At the r²SCAN+rVV10 level, orthorhombic Rh3SbTe5 (space group No. 62) shows a total magnetic moment of 0.00 μB per formula unit. According to r2SCAN, monoclinic Li2TiWO6 (space group No. 7) has a total spin moment per formula unit of 0.00 μB. According to r2SCAN, monoclinic Hf5Sn2Te3Se9 (space group No. 6) has a magnetic moment of 0.00 μB/formula unit. According to r2SCAN, hexagonal ThNi2Rh3 (space group No. 191) has a net magnetic moment of 0.00 μB per formula unit. According to r²SCAN0, cubic Mg31TiO32 (space group No. 221) (remark: the magnetic order is undecided) has a magnetic moment per formula unit of 2.00 μB. According to v2-sregTM, tetragonal ErTiGe (space group No. 129) has a net magnetic moment of 3.09 μB/formula unit. At the v2-sregTM level, alpha-NiMoO4 shows a total magnetic moment of 2.00 μB/formula unit. At the r2SCAN level, monoclinic AuGeN (space group No. 11) shows a net moment of 0.00 μB/formula unit. At the r²SCAN+rVV10 level, Mg2Al2SbSe5 (space group R-3m) shows a total spin moment of 0.00 μB/formula unit. At the r2SCAN level, cubic Tl2AgGaF6 (space group No. 225) shows a net moment per formula unit of 0.00 μB. According to HSE06, Cu2CdCl4 (space group P-42m) has a M_tot per f.u. of 0.00 μ_B. According to r2SCAN, Co2Ni5 (space group C2/m) has a total spin moment of 7.38 μB/formula unit. According to r²SCAN+rVV10, orthorhombic Na2Hg3S4 (space group No. 72) has a total spin moment of 0.00 μB/formula unit. According to r²SCAN+rVV10, hexagonal Ra3Sr3Sb2N2 (space group No. 194) has a magnetic moment of 0.00 μB per formula unit. At the r2SCAN level, RuCuGa2 (space group Cmme) shows a magnetic moment of 0.00 μB per formula unit. At the r2SCAN level, tetragonal Na2MnGaS4 (space group No. 82) shows a magnetic moment of 0.00 μB per formula unit.